First-principles data

Q: What does PBEsol give for CdHF [F-43m]?
A: The unit cell volume is 148.5 Å³, the number of atoms in the cell is 12 and the volume per atom is 12.37 Å³.

Q: What does PBEsol give for AlGaAs2 [C2/m]?
A: The volume of the unit cell is 372.5 Å³ and the number of formula units Z is 4.

Q: What does PBE give for D022 Al3Hf?
A: The unit cell volume is 139.2 Å³, the number of atoms in the cell is 8 and the volume per atom is 17.40 Å³.

Q: What does r2SCAN+rVV10 give for AuCs3Br2 [Immm]?
A: The cell volume V is 559.2 Å³ and the number of formula units Z is 2.

Task: estimate the PET-OMAD-S (machine-learned potential) result for SnZn2SiO6 [R3].
Answer: unit cell volume (hexagonal axes) 305.1 Å³ and number of formula units Z 3

Task: estimate the r2SCAN+rVV10 result for V5Ag8Na2Rb3Cs2O20 [I222].
Answer: cell volume V 1266 Å³ and number of formula units Z 2

Q: What does r2SCAN give for CrMnCsI6 [Cmcm]?
A: The unit cell volume is 1614 Å³ and the number of formula units Z is 4.

Q: What does SevenNet-l3i5 (machine-learned potential) give for Pt2TiSc [Pmma]?
A: The cell volume is 135.6 Å³ and the number of atoms in the cell is 8.